Calculated properties

formula  space group  case  functional  remark  result
chalcostibite-type CuSbSe<sub>2</sub>  -  Cu<sub>Sb</sub> center  r2SCAN+rVV10 with HSE06 band edges  further charges may be stable  N<sub>unpaired</sub> (q = -1) 1; N<sub>unpaired</sub> (q = -2) 0.00; N<sub>unpaired</sub> (q = -4) 0.00
YAl7N8  Cm  Si on Al's site, site 4b at 0.25 0.26 0.51  r2SCAN with HSE06 band edges  further charges may be stable  N<sub>unpaired</sub> (q = +1) 0.00; N<sub>unpaired</sub> (q = 0) 1
SrSnTeO6  P312  Al on Sn's site  r2SCAN with HSE06 band edges  further charges may be stable  N<sub>unpaired</sub> (q = 0) 1; N<sub>unpaired</sub> (q = -1) 0.00
CuAlCl4  P-42c  Al vacancy  r2SCAN with HSE06 band edges  -  N<sub>unpaired</sub> (q = -2) 1; N<sub>unpaired</sub> (q = -3) 0.00
CuPt-ordered InGaP2  R3m  P on In's site  r2SCAN with HSE06 band edges  further charges may be stable  N<sub>unpaired</sub> (q = +2) 0.00; N<sub>unpaired</sub> (q = +1) 1; N<sub>unpaired</sub> (q = 0) 0.00
zinc-blende GeSi  F-43m, no. 216  H<sub>Ge</sub> center  r2SCAN with HSE06 band edges  -  N<sub>unpaired</sub> (q = +1) 0.00; N<sub>unpaired</sub> (q = 0) 1; N<sub>unpaired</sub> (q = -1) 0.00; N<sub>unpaired</sub> (q = -3) 0.00
NaZnP  P4/nmm  P vacancy  r2SCAN with HSE06 band edges  further charges may be stable  N<sub>unpaired</sub> (q = +1) 0.00; N<sub>unpaired</sub> (q = 0) 1; N<sub>unpaired</sub> (q = -1) 0.00
AgBaTeF  P4/nmm, no. 129  F<sub>Te</sub> center  r2SCAN+rVV10 with HSE06 band edges  further charges may be stable  N<sub>unpaired</sub> (q = +1) 0.00; N<sub>unpaired</sub> (q = -1) 0.00; N<sub>unpaired</sub> (q = -2) 1
Bi6HfO8(PO4)2  C2  Nb on Hf's site  r2SCAN with HSE06 band edges  further charges may be stable  N<sub>unpaired</sub> (q = +1) 0.00; N<sub>unpaired</sub> (q = 0) 1; N<sub>unpaired</sub> (q = -3) 0.00
AlGaP<sub>2</sub>  P-4m2, no. 115  O<sub>P</sub> center  r2SCAN with HSE06 band edges  -  N<sub>unpaired</sub> (q = +1) 0.00; N<sub>unpaired</sub> (q = 0) 1; N<sub>unpaired</sub> (q = -1) 0.00
YLa<sub>3</sub>O<sub>6</sub>  R-3, no. 148  Zr<sub>Y</sub> center, crystallographic site 3a located at 0, 0, 0  r2SCAN with HSE06 band edges  further charges may be stable  N<sub>unpaired</sub> (q = +1) 0.00; N<sub>unpaired</sub> (q = 0) 1
HfO<sub>2</sub>  Pca2<sub>1</sub>, no. 29  Ti<sub>Hf</sub> center  r2SCAN with HSE06 band edges  -  N<sub>unpaired</sub> (q = +2) 0.00; N<sub>unpaired</sub> (q = 0) 0.00; N<sub>unpaired</sub> (q = -1) 1; N<sub>unpaired</sub> (q = -2) 2
Mg2V2O7  P-1  interstitial Mg  r2SCAN with HSE06 band edges  further charges may be stable  N<sub>unpaired</sub> (q = +2) 0.00; N<sub>unpaired</sub> (q = +1) 1; N<sub>unpaired</sub> (q = 0) 2
LuSeO<sub>3</sub>F  P2<sub>1</sub>/m, no. 11  O<sub>i</sub> center  r2SCAN with HSE06 band edges  -  N<sub>unpaired</sub> (q = 0) 0.00; N<sub>unpaired</sub> (q = -1) 1; N<sub>unpaired</sub> (q = -2) 0.00
SnMg<sub>2</sub>SiP<sub>4</sub>  I-4, no. 82  Al<sub>Si</sub> center  r2SCAN with HSE06 band edges  further charges may be stable  N<sub>unpaired</sub> (q = 0) 1; N<sub>unpaired</sub> (q = -1) 0.00
Hf<sub>4</sub>Ca<sub>3</sub>SrO<sub>12</sub>  Pm, no. 6  Al<sub>Hf</sub> center, crystallographic site 2c, frac. coords. [0.99, 0.25, 0.46]  r2SCAN with HSE06 band edges  further charges may be stable  N<sub>unpaired</sub> (q = +2) 1; N<sub>unpaired</sub> (q = 0) 1; N<sub>unpaired</sub> (q = -1) 0.00